DFT results

| Formula | Space group | Case | Method | Remark | Result |
|---|---|---|---|---|---|
| Sc2AlN3 | I4/mmm | +2.25% uniaxial strain along [001], other dimensions held | PET-MAD-S 1.6 (machine-learned potential) | without LO-TO splitting | maximum zone-center phonon frequency (no LO-TO splitting) 694 cm^-1 |
| BaInGaF6 | P3m1 | - | r2SCAN meta-GGA | - | C11 87.5 GPa; C12 46.8 GPa; C13 29.2 GPa; C33 54.7 GPa; C44 19.5 GPa; C14 -1.5 GPa |
| La6PtAg | I4/mmm | - | r2SCAN meta-GGA | - | density of states at the Fermi energy 1.04 per eV per atom |
| mullite-type BiMn2O5 | - | at 600 K | r2SCAN+U | - | median mean free path of heat-carrying phonons 18 nm; κ-weighted median phonon speed 2.5 km/s; median relaxation time of heat-carrying phonons 7.5 ps |
| In2SnTeO8 | Cmmm | - | r2SCAN meta-GGA | - | V_zz(Te) 4.67 ×10²¹ V/m²; EFG asymmetry parameter η at the Te site 0.28 |
| Co5Cu | P2/m | +1.5% biaxial strain in the (010) plane | TPSS | - | magnetic moment per atom 1.4 Bohr magnetons per atom |
| ordered SnSe0.5S0.5 | Pmn21 | - | r2SCAN+rVV10 | - | nearest-neighbour Sn–S distance 2.62 Å; nearest-neighbour Sn–Se distance 2.75 Å |
| F-43m AlAs (110)/I-42d CuGaSe2 (110), lattice match 3 | - | - | r2SCAN+rVV10 with dielectric-dependent hybrid r2SCAN band edges | this method missed its lab check | valence band offset (AlAs relative to CuGaSe2) -0.28 eV; conduction band offset (AlAs relative to CuGaSe2) 0.64 eV |
| C in Al at 400 K | - | - | r2SCAN meta-GGA | - | free energy of grain boundary segregation -0.513 eV; GB segregation energy at the energetically preferred site -0.771 eV; solute-induced volume change ΔV per solute atom 6.55 Å^3 |
| MgBe7Cd8Sn16P32 | P-4 | (102) surface | r2SCAN meta-GGA | may be polar | surface energy σ 0.8 J/m^2 |
| PtSnSe | Pca21 | (100) surface, 9.4 Å film | r2SCAN meta-GGA | doubtful: it includes the strain energy of another functional's geometry | surface energy σ 1.0 J/m^2 |
| Sr2BiF | Cmce | - | r2SCAN+rVV10 | - | computed energy band gap 0.7 eV |
| SrMg3Ag2 | C2/m | - | r2SCAN meta-GGA | - | Drude plasma frequency 4.63 eV; Fermi-surface rms average of v_F 6.86 ×10⁵ m/s; ρλ 17.0 ×10⁻¹⁶ Ω m²; ω_p,min 3.64 eV; largest principal value of ω_p 5.51 eV; ρλ along the most favorable axis 12.5 ×10⁻¹⁶ Ω m² |
| Ba3Mn2NbO9 | C2/m | - | r2SCAN+U | - | average manganese spin moment with its induced spin polarisation included 3.5 μ_B |
| Sr2CaP4 | Fdd2 | - | r2SCAN+rVV10 | - | ratio of bulk modulus to shear modulus 1.66; longitudinal speed of sound 5.22 km/s; shear-wave speed c_s 3.01 km/s; Debye velocity 3.35 km/s; Debye temp. 342 K; lower limit of lattice thermal conductivity 0.74 W/m-K |
| Na2LaBiTeS3 | Pm | +1% uniaxial strain along [001] | r2SCAN meta-GGA | - | lowest zone-centre optic mode frequency (negative when imaginary) 49.67 cm^-1; average electronic part of the relative permittivity 6.720; mean long-wavelength refractive index 2.592 |
| melt-quenched amorphous Te-As-Ge-Sn (30 at.% As, 20 at.% Ge and 15 at.% Sn, balance Te) | - | - | r2SCAN+rVV10 | a learned potential made the glass | mass density 5.53 g/cc |
| CsAgFe2Br8 | P-3 | - | HSE06 hybrid DFT | - | largest absolute integrated magnetization in any Fe atomic sphere 3.92 μ_B; largest absolute integrated magnetization in any Br atomic sphere 0.14 μ_B |
| CaInAlF6 | P312 | conduction electrons | r2SCAN + SOC | - | 900 K Seebeck coefficient when doped to 1e+18 carriers per cubic centimeter -726 μV/K; 900 K Seebeck coefficient when doped to 1e+19 carriers per cubic centimeter -528 μV/K; 900 K Seebeck coefficient when doped to 1e+20 carriers per cubic centimeter -331 μV/K; 900 K Seebeck coefficient when doped to 1e+21 carriers per cubic centimeter -145 μV/K |
| YMg3In2 | C2/m | - | r2SCAN meta-GGA | - | ΔH_f -0.3 eV/atom |
| Zr2CuGe4 | Cmcm | - | r2SCAN + SOC | The undoped crystal's own electrons and holes change the coefficient by 10 μV/K or more up to 10²¹ per cm³ at 300 K, up to 10²¹ at 600 K and up to 10²¹ at 900 K, and the second set's often at heavier doping and lower temperature too. Those values hang on the overlap, and on giving electrons and holes the same relaxation time | intrinsic Seebeck coefficient along the a axis at room temperature 7 μV/K; intrinsic Seebeck coefficient along the a axis at 600 K 11 μV/K; intrinsic Seebeck coefficient along the a axis at 900 K 13 μV/K; thermopower S (undoped, b direction, 300 K) 10 μV/K; thermopower S (undoped, b direction, 900 K) 25 μV/K |
| ZnS | P3m1 | - | r2SCAN meta-GGA | - | average linear thermal expansion coefficient at 1300 K 8.6 ppm/°C |
| NiZnSb | F-43m | - | Meep, on r2SCAN | - | WGP extinction ratio at 248 nm 29.3 dB; pass-axis transmittance of the wire grid at 248 nm 47 % |
| Immm Nb3B4 (001)/P6/mmm ThIr5 (10-10) | - | - | r2SCAN+rVV10 | - | ideal work of separation 4.90 J/m^2; shortest film–substrate distance 2.32 Å; contact potential difference Φ(Nb3B4) − Φ(ThIr5) -1.28 eV |